Calculated properties

HSE06 gives F6FeV [R-3] a sizes of the largest moments within atomic spheres (Fe) of 4.14 μB and a sizes of the largest moments within atomic spheres (V) of 1.51 μB.

HSE06 gives BaAg(SeO4)2 [P-1] a sizes of the largest moments within atomic spheres (Ag) of 0.57 μB.